Computed values

formula & symmetry & system & theory & result \\
\hline
Cu3Ge & P63/mmc & spin-orbit: if heavy & r2SCAN & phonon-limited resistivity at room temperature along the most conductive direction (r2SCAN, with any spin-orbit correction) 6.86 μΩ-cm; r2SCAN electrical resistivity anisotropy ratio (max/min, including any SOC correction) 1.18; phonon-limited resistivity at 77 K from the Ziman formula (r2SCAN, including any spin-orbit correction) 1.29 μΩ-cm; r2SCAN phonon-limited temperature coefficient of resistivity α at room temperature with any correction for spin-orbit coupling 0.356 % per K; Drude relaxation time at room temperature (r2SCAN, with any spin-orbit correction) 13.0 fs; Drude plasma frequency from r2SCAN, SOC-corrected where applicable 7.01 eV \\
ScZr2C3 & C2/m & - & r2SCAN & phonon-limited resistivity at room temperature along the most conductive direction (r2SCAN, with any spin-orbit correction) 9.57 μΩ-cm \\